Calculated properties

When electron carriers in As₂Cd₂Sr in P-3m1 is calculated with r2SCAN + SOC (remark: The undoped crystal's own electrons and holes change the coefficient by 10 μV/K or more up to 10¹⁸ per cm³ at 900 K, and the second set's often at heavier doping and lower temperature too. Those values hang on the gap, and on giving electrons and holes the same relaxation time. r2SCAN usually makes a gap too narrow. HSE06 gives these bands a gap of 0.84 eV), the (PF/τ)_max (300 K) is 4.5 ×10¹⁰ W/(m K² s), the (PF/τ)_max (600 K) is 12 ×10¹⁰ W/(m K² s) and the (PF/τ)_max (900 K) is 22 ×10¹⁰ W/(m K² s).